Task: estimate the PET-OMat-S (machine-learned potential) result for IrRhAl2 [P3m1, #156].
Answer: volume 14.7 Å³ per atom

Q: What does r²SCAN+D4 give for HgAl2S4 [I-4, #82]?
A: The computed band gap is 2.57 eV.

Q: What does PBE give for K2NiP2 [Cmcm, #63]?
A: The density is 2.52 g/cm³, the energy above competing phases is 205 meV/atom, the cohesive energy is 2.97 eV/atom and the states at Fermi level is 0.48 per eV per atom.

Task: estimate the r²SCAN result for Sr2Au5Cd12 [R-3m].
Answer: volume 22.1 Å³ per atom

Q: What does GW (G0W0 from PBE) give for CaMg2As2 [P-3m1, #164] (under 4 GPa)?
A: The computed band gap is 1.90 eV.

Q: What does PBEsol give for CoCuAl2 [Fm-3m, #225]?
A: The lowest optical phonon at the zone centre (negative if imaginary) is 158.7 cm⁻¹, the electron-phonon coupling constant λ is 0.341 and the electrons' mean free path at 300 K is 10.65 nm.

Q: What does r²SCAN give for Th3SnC [Cmcm]?
A: The volume is 26.3 Å³ per atom.

Task: estimate the PBEsol result for ruthenium aluminide [P-6m2, #187].
Answer: resistivity times mean free path, ρλ (in the basal plane) 11.74 10⁻¹⁶ Ω m² and resistivity times mean free path, ρλ (along c) 4.713 10⁻¹⁶ Ω m²

Q: What does PBE give for α-quartz germania?
A: The computed least direct gap is 3.29 eV.
In experiments on it, the band gap is 6.6 eV (hexagonal, quartz type).

Q: What does r²SCAN give for Nb4N5 [I4/m]?
A: The formation energy is -1.23 eV per atom.

Task: estimate the PBEsol result for a (11-20)-oriented surface of RuCo3Ni2 [P3m1, #156] (3.8 Å thick film).
Answer: surface energy 2.91 J/m²

Q: What does GFN1-xTB (tight binding) give for In2GaN3 [P-3m1, #164] (remark: without LO-TO splitting)?
A: The highest zone-center phonon frequency is 356 cm⁻¹.

Q: What does r²SCAN give for Ti2NbCN2 [P3m1, #156]?
A: The formation energy is -1.47 eV per atom.

Task: estimate the PBEsol result for cubic cesium silver antimony chloride.
Answer: lowest optical phonon at the zone centre (negative if imaginary) 18.60 cm⁻¹

Task: estimate the PBE result for Cs2BaTe2 [Cmc21, #36].
Answer: density 3.81 g/cm³, energy above competing phases 77 meV/atom and cohesive energy 2.90 eV/atom

Q: What does r²SCAN give for NaCo(CO3)2 [R-3] (no spin)?
A: The computed least direct gap is 2.23 eV.